Calculated properties

[DFT-r2SCAN] Hf3InC (Pm-3m): total magnetic moment = 0.00 μB per formula unit